Computed values

* monoclinic Ag<sub>2</sub>CoCrO<sub>4</sub> in C2/m: r2SCAN (remark: another spin order may be lower) total spin moment 3.00 μB per formula unit